When La2TeO6 (space group P21/c) is calculated with r2SCAN shifted to the HSE06 gap, the long-wavelength refractive index is 1.89, the high-frequency relative permittivity is 3.59, the n(589 nm) is 1.92, the Δn (long-wavelength limit) is 0.045, the birefringence value (Δn) at λ = 589 nm is 0.047 and the reciprocal dispersive power is 45.
When PbV6O11 (space group Cc) is calculated with r2SCAN+U shifted to the HSE06 gap, the long-wavelength refractive index is 2.71, the high-frequency relative permittivity is 7.35, the n(589 nm) is 3.04, the Δn (long-wavelength limit) is 0.160, the birefringence value (Δn) at λ = 589 nm is 0.219 and the direct absorption onset at α = 1 μm⁻¹ is 1.70 eV.
When C6H2KN3O7 (space group P21/m) is calculated with r2SCAN+rVV10 shifted to the HSE06 gap, the long-wavelength refractive index is 1.98, the high-frequency relative permittivity is 3.92, the n(589 nm) is 2.20, the Δn (long-wavelength limit) is 0.819, the birefringence value (Δn) at λ = 589 nm is 1.118 and the direct absorption onset at α = 1 μm⁻¹ is 2.67 eV.
We ran r2SCAN shifted to the HSE06 gap on Al1 Bi1 F6 (space group R-3) and found that its long-wavelength refractive index is 1.57, its high-frequency relative permittivity is 2.46, its n(589 nm) is 1.59, its Δn (long-wavelength limit) is 0.000, its birefringence value (Δn) at λ = 589 nm is 0.000 and its reciprocal dispersive power is 51.